| Compound | Symmetry | Method | Result |
|---|---|---|---|
| Cl4Cs2Ge | I4/mmm, #139 | r2SCAN+rVV10 | shortest Ge–Cl distance 2.61 Å; shortest Cs–Cl distance 3.43 Å |
| O6PuScSr | P-31c, #163 | r2SCAN+U | shortest Pu–O distance 2.00 Å; shortest Sc–O distance 2.11 Å; shortest Sr–O distance 2.54 Å |